At the r2SCAN meta-GGA level, V4Cr3Pt (space group P4/mmm) shows a free-carrier plasma frequency of 3.17 eV, an rms electron group velocity at E$_{F}$ of 2.84 ×10⁵ m/s, an interconnect figure of merit ρλ of 16.5 ×10⁻¹⁶ Ω m², a ħω_p,min of 3.12 eV, a maximum plasma frequency of 3.28 eV and a product of bulk resistivity and mean free path (ρ$_{0λ}$) along the optimal axis of 15.6 ×10⁻¹⁶ Ω m².
At the r2SCAN meta-GGA level, ScPd2AgGa2 (space group P-3m1) shows a free-carrier plasma frequency of 5.73 eV, an rms electron group velocity at E$_{F}$ of 6.98 ×10⁵ m/s, an interconnect figure of merit ρλ of 10.9 ×10⁻¹⁶ Ω m², a ħω_p,min of 4.99 eV, a maximum plasma frequency of 6.06 eV and a product of bulk resistivity and mean free path (ρ$_{0λ}$) along the optimal axis of 9.83 ×10⁻¹⁶ Ω m².
According to r2SCAN meta-GGA, UIrGa5 (space group P4/mmm) has a free-carrier plasma frequency of 1.48 eV, an rms electron group velocity at E$_{F}$ of 3.11 ×10⁵ m/s, an interconnect figure of merit ρλ of 76.4 ×10⁻¹⁶ Ω m², a ħω_p,min of 1.03 eV, a maximum plasma frequency of 1.66 eV and a product of bulk resistivity and mean free path (ρ$_{0λ}$) along the optimal axis of 63.9 ×10⁻¹⁶ Ω m².
At the r2SCAN meta-GGA level, YFe3Ge2 (space group P63/mmc) shows a free-carrier plasma frequency of 3.81 eV, an rms electron group velocity at E$_{F}$ of 4.04 ×10⁵ m/s, an interconnect figure of merit ρλ of 14.8 ×10⁻¹⁶ Ω m², a ħω_p,min of 2.13 eV, a maximum plasma frequency of 4.42 eV and a product of bulk resistivity and mean free path (ρ$_{0λ}$) along the optimal axis of 11.2 ×10⁻¹⁶ Ω m².
At the r2SCAN meta-GGA level, La$_{2}$IrGa$_{8}$ intermetallic (space group P4/mmm) shows a free-carrier plasma frequency of 4.75 eV, an rms electron group velocity at E$_{F}$ of 7.15 ×10⁵ m/s, an interconnect figure of merit ρλ of 16.3 ×10⁻¹⁶ Ω m², a ħω_p,min of 2.90 eV, a maximum plasma frequency of 5.45 eV and a product of bulk resistivity and mean free path (ρ$_{0λ}$) along the optimal axis of 12.6 ×10⁻¹⁶ Ω m².
At the r2SCAN meta-GGA level, HfCo$_{6}$Zn$_{5}$ intermetallic (space group Cmmm) shows a free-carrier plasma frequency of 2.74 eV, an rms electron group velocity at E$_{F}$ of 2.52 ×10⁵ m/s, an interconnect figure of merit ρλ of 18.4 ×10⁻¹⁶ Ω m², a ħω_p,min of 2.25 eV, a maximum plasma frequency of 3.49 eV and a product of bulk resistivity and mean free path (ρ$_{0λ}$) along the optimal axis of 11.8 ×10⁻¹⁶ Ω m².
According to r2SCAN meta-GGA, the nickel tin germanide Ni$_{12}$SnGe$_{3}$ (space group P4/mmm) has a free-carrier plasma frequency of 1.84 eV, an rms electron group velocity at E$_{F}$ of 1.90 ×10⁵ m/s, an interconnect figure of merit ρλ of 33.3 ×10⁻¹⁶ Ω m², a ħω_p,min of 1.62 eV, a maximum plasma frequency of 1.94 eV and a product of bulk resistivity and mean free path (ρ$_{0λ}$) along the optimal axis of 28.2 ×10⁻¹⁶ Ω m².
According to r2SCAN meta-GGA, NbAu$_{4}$ intermetallic (space group I4/mmm) has a free-carrier plasma frequency of 6.13 eV, an rms electron group velocity at E$_{F}$ of 7.42 ×10⁵ m/s, an interconnect figure of merit ρλ of 10.3 ×10⁻¹⁶ Ω m², a ħω_p,min of 5.03 eV, a maximum plasma frequency of 6.61 eV and a product of bulk resistivity and mean free path (ρ$_{0λ}$) along the optimal axis of 9.10 ×10⁻¹⁶ Ω m².
According to r2SCAN meta-GGA, Y$_{4}$ScCu$_{5}$ intermetallic (space group P4/mmm) has a free-carrier plasma frequency of 4.81 eV, an rms electron group velocity at E$_{F}$ of 5.68 ×10⁵ m/s, an interconnect figure of merit ρλ of 12.4 ×10⁻¹⁶ Ω m², a ħω_p,min of 3.92 eV, a maximum plasma frequency of 5.20 eV and a product of bulk resistivity and mean free path (ρ$_{0λ}$) along the optimal axis of 10.5 ×10⁻¹⁶ Ω m².
According to r2SCAN meta-GGA, Nb$_{5}$Ir$_{4}$Au intermetallic (space group P4/mmm) has a free-carrier plasma frequency of 6.14 eV, an rms electron group velocity at E$_{F}$ of 5.46 ×10⁵ m/s, an interconnect figure of merit ρλ of 7.56 ×10⁻¹⁶ Ω m², a ħω_p,min of 4.59 eV, a maximum plasma frequency of 6.78 eV and a product of bulk resistivity and mean free path (ρ$_{0λ}$) along the optimal axis of 6.12 ×10⁻¹⁶ Ω m².
According to r2SCAN meta-GGA, BaPd$_{3}$Ag$_{9}$ intermetallic (space group C2/m) has a free-carrier plasma frequency of 4.60 eV, an rms electron group velocity at E$_{F}$ of 7.14 ×10⁵ m/s, an interconnect figure of merit ρλ of 17.6 ×10⁻¹⁶ Ω m², a ħω_p,min of 4.47 eV, a maximum plasma frequency of 4.84 eV and a product of bulk resistivity and mean free path (ρ$_{0λ}$) along the optimal axis of 15.7 ×10⁻¹⁶ Ω m².
According to r2SCAN+U, the barium lanthanum manganese oxide BaLaMn$_{2}$O$_{6}$ (space group P4/mmm) has a free-carrier plasma frequency of 3.51 eV, an rms electron group velocity at E$_{F}$ of 7.75 ×10⁵ m/s, an interconnect figure of merit ρλ of 31.0 ×10⁻¹⁶ Ω m², a ħω_p,min of 3.49 eV, a maximum plasma frequency of 3.54 eV and a product of bulk resistivity and mean free path (ρ$_{0λ}$) along the optimal axis of 30.7 ×10⁻¹⁶ Ω m².
According to r2SCAN meta-GGA, RuRhPt2 (space group Cm) has a free-carrier plasma frequency of 6.34 eV, an rms electron group velocity at E$_{F}$ of 4.61 ×10⁵ m/s, an interconnect figure of merit ρλ of 6.03 ×10⁻¹⁶ Ω m², a ħω_p,min of 4.03 eV, a maximum plasma frequency of 7.36 eV and a product of bulk resistivity and mean free path (ρ$_{0λ}$) along the optimal axis of 4.41 ×10⁻¹⁶ Ω m².
According to r2SCAN meta-GGA, YAgAu$_{4}$Al$_{2}$ intermetallic (space group R$\bar{3}$m) has a free-carrier plasma frequency of 5.76 eV, an rms electron group velocity at E$_{F}$ of 8.30 ×10⁵ m/s, an interconnect figure of merit ρλ of 12.8 ×10⁻¹⁶ Ω m², a ħω_p,min of 4.23 eV, a maximum plasma frequency of 6.39 eV and a product of bulk resistivity and mean free path (ρ$_{0λ}$) along the optimal axis of 10.8 ×10⁻¹⁶ Ω m².
At the r2SCAN meta-GGA level, Ti2Pd3In (space group P-3m1) shows a free-carrier plasma frequency of 2.21 eV, an rms electron group velocity at E$_{F}$ of 1.85 ×10⁵ m/s, an interconnect figure of merit ρλ of 21.4 ×10⁻¹⁶ Ω m², a ħω_p,min of 2.03 eV, a maximum plasma frequency of 2.29 eV and a product of bulk resistivity and mean free path (ρ$_{0λ}$) along the optimal axis of 20.1 ×10⁻¹⁶ Ω m².
According to r2SCAN meta-GGA, PaBe$_{13}$ intermetallic (space group Fm$\bar{3}$c) has a free-carrier plasma frequency of 3.10 eV, an rms electron group velocity at E$_{F}$ of 3.43 ×10⁵ m/s and an interconnect figure of merit ρλ of 18.3 ×10⁻¹⁶ Ω m².
According to r2SCAN meta-GGA, Ta$_{5}$Si$_{3}$B (space group P6$_{3}$/mcm) has a free-carrier plasma frequency of 3.68 eV, an rms electron group velocity at E$_{F}$ of 4.46 ×10⁵ m/s, an interconnect figure of merit ρλ of 17.2 ×10⁻¹⁶ Ω m², a ħω_p,min of 3.49 eV, a maximum plasma frequency of 4.02 eV and a product of bulk resistivity and mean free path (ρ$_{0λ}$) along the optimal axis of 14.8 ×10⁻¹⁶ Ω m².
According to r2SCAN meta-GGA, the magnesium rhodium arsenide MgRh$_{2}$As (space group P4/mmm) has a free-carrier plasma frequency of 5.85 eV, an rms electron group velocity at E$_{F}$ of 7.45 ×10⁵ m/s, an interconnect figure of merit ρλ of 11.7 ×10⁻¹⁶ Ω m², a ħω_p,min of 5.00 eV, a maximum plasma frequency of 7.24 eV and a product of bulk resistivity and mean free path (ρ$_{0λ}$) along the optimal axis of 7.56 ×10⁻¹⁶ Ω m².
At the r2SCAN+rVV10 level, Ba2SiS (space group Cmcm) shows a free-carrier plasma frequency of 1.64 eV, an rms electron group velocity at E$_{F}$ of 3.84 ×10⁵ m/s, an interconnect figure of merit ρλ of 89.7 ×10⁻¹⁶ Ω m², a ħω_p,min of 0.57 eV, a maximum plasma frequency of 2.42 eV and a product of bulk resistivity and mean free path (ρ$_{0λ}$) along the optimal axis of 47.1 ×10⁻¹⁶ Ω m².
According to r2SCAN meta-GGA, NbCo$_{4}$Ru intermetallic (space group F$\bar{4}$3m) has a free-carrier plasma frequency of 3.13 eV, an rms electron group velocity at E$_{F}$ of 2.54 ×10⁵ m/s, an interconnect figure of merit ρλ of 14.4 ×10⁻¹⁶ Ω m² and a spin polarization of the current of 48 %.
At the r2SCAN meta-GGA level, Fe5CoPt4 (space group Pmmm) shows a free-carrier plasma frequency of 5.71 eV, an rms electron group velocity at E$_{F}$ of 5.44 ×10⁵ m/s, an interconnect figure of merit ρλ of 10.9 ×10⁻¹⁶ Ω m², a ħω_p,min of 5.20 eV, a maximum plasma frequency of 6.19 eV and a product of bulk resistivity and mean free path (ρ$_{0λ}$) along the optimal axis of 8.42 ×10⁻¹⁶ Ω m².
At the r2SCAN meta-GGA level, RhTi3Se6 (space group R-3) shows a free-carrier plasma frequency of 2.42 eV, an rms electron group velocity at E$_{F}$ of 2.68 ×10⁵ m/s, an interconnect figure of merit ρλ of 24.2 ×10⁻¹⁶ Ω m², a ħω_p,min of 2.31 eV, a maximum plasma frequency of 2.47 eV and a product of bulk resistivity and mean free path (ρ$_{0λ}$) along the optimal axis of 23.1 ×10⁻¹⁶ Ω m².
According to r2SCAN meta-GGA, La2AuGa2 (space group C2/m) has a free-carrier plasma frequency of 2.19 eV, an rms electron group velocity at E$_{F}$ of 2.59 ×10⁵ m/s, an interconnect figure of merit ρλ of 29.2 ×10⁻¹⁶ Ω m², a ħω_p,min of 1.65 eV, a maximum plasma frequency of 2.60 eV and a product of bulk resistivity and mean free path (ρ$_{0λ}$) along the optimal axis of 23.3 ×10⁻¹⁶ Ω m².
At the r2SCAN meta-GGA level, Ag$_{2}$GeSbS$_{4}$ (space group Pmn2$_{1}$) shows a free-carrier plasma frequency of 2.30 eV, an rms electron group velocity at E$_{F}$ of 5.71 ×10⁵ m/s, an interconnect figure of merit ρλ of 53.8 ×10⁻¹⁶ Ω m², a ħω_p,min of 0.24 eV, a maximum plasma frequency of 3.85 eV and a product of bulk resistivity and mean free path (ρ$_{0λ}$) along the optimal axis of 19.4 ×10⁻¹⁶ Ω m².
At the r2SCAN meta-GGA level, ScZrAl intermetallic (space group P4/nmm) shows a free-carrier plasma frequency of 3.15 eV, an rms electron group velocity at E$_{F}$ of 3.54 ×10⁵ m/s, an interconnect figure of merit ρλ of 18.9 ×10⁻¹⁶ Ω m², a ħω_p,min of 1.76 eV, a maximum plasma frequency of 3.65 eV and a product of bulk resistivity and mean free path (ρ$_{0λ}$) along the optimal axis of 14.1 ×10⁻¹⁶ Ω m².
At the r2SCAN meta-GGA level, the nickel platinum boride Ni$_{8}$PtB$_{2}$ (space group C2/m) shows a free-carrier plasma frequency of 3.04 eV, an rms electron group velocity at E$_{F}$ of 2.17 ×10⁵ m/s, an interconnect figure of merit ρλ of 13.3 ×10⁻¹⁶ Ω m², a ħω_p,min of 2.78 eV, a maximum plasma frequency of 3.47 eV and a product of bulk resistivity and mean free path (ρ$_{0λ}$) along the optimal axis of 10.8 ×10⁻¹⁶ Ω m².
According to r2SCAN meta-GGA, La$_{2}$RhIr intermetallic (space group Amm2) has a free-carrier plasma frequency of 2.41 eV, an rms electron group velocity at E$_{F}$ of 4.62 ×10⁵ m/s, an interconnect figure of merit ρλ of 42.0 ×10⁻¹⁶ Ω m², a ħω_p,min of 1.91 eV, a maximum plasma frequency of 3.11 eV and a product of bulk resistivity and mean free path (ρ$_{0λ}$) along the optimal axis of 29.1 ×10⁻¹⁶ Ω m².
According to r2SCAN+rVV10, Sb$_{4}$As$_{3}$Se (space group Pm) has a free-carrier plasma frequency of 4.56 eV, an rms electron group velocity at E$_{F}$ of 7.47 ×10⁵ m/s, an interconnect figure of merit ρλ of 19.5 ×10⁻¹⁶ Ω m², a ħω_p,min of 3.16 eV, a maximum plasma frequency of 5.77 eV and a product of bulk resistivity and mean free path (ρ$_{0λ}$) along the optimal axis of 13.2 ×10⁻¹⁶ Ω m².
At the r2SCAN meta-GGA level, WNi6Sb (space group Pmm2) shows a free-carrier plasma frequency of 3.23 eV, an rms electron group velocity at E$_{F}$ of 2.67 ×10⁵ m/s, an interconnect figure of merit ρλ of 13.6 ×10⁻¹⁶ Ω m², a ħω_p,min of 2.75 eV, a maximum plasma frequency of 3.57 eV and a product of bulk resistivity and mean free path (ρ$_{0λ}$) along the optimal axis of 11.4 ×10⁻¹⁶ Ω m².
At the r2SCAN meta-GGA level, Pt$_{2}$CuGa$_{3}$ intermetallic (space group R$\bar{3}$c) shows a free-carrier plasma frequency of 6.03 eV, an rms electron group velocity at E$_{F}$ of 8.58 ×10⁵ m/s, an interconnect figure of merit ρλ of 12.4 ×10⁻¹⁶ Ω m², a ħω_p,min of 4.46 eV, a maximum plasma frequency of 6.67 eV and a product of bulk resistivity and mean free path (ρ$_{0λ}$) along the optimal axis of 10.2 ×10⁻¹⁶ Ω m².
According to r2SCAN meta-GGA, Ba2RhGa2 (space group C2/m) has a free-carrier plasma frequency of 2.67 eV, an rms electron group velocity at E$_{F}$ of 3.60 ×10⁵ m/s, an interconnect figure of merit ρλ of 26.1 ×10⁻¹⁶ Ω m², a ħω_p,min of 1.71 eV, a maximum plasma frequency of 3.63 eV and a product of bulk resistivity and mean free path (ρ$_{0λ}$) along the optimal axis of 14.3 ×10⁻¹⁶ Ω m².
According to r2SCAN meta-GGA, Sc4CuGa (space group Cm) has a free-carrier plasma frequency of 2.60 eV, an rms electron group velocity at E$_{F}$ of 3.26 ×10⁵ m/s, an interconnect figure of merit ρλ of 25.4 ×10⁻¹⁶ Ω m², a ħω_p,min of 1.21 eV, a maximum plasma frequency of 3.95 eV and a product of bulk resistivity and mean free path (ρ$_{0λ}$) along the optimal axis of 11.9 ×10⁻¹⁶ Ω m².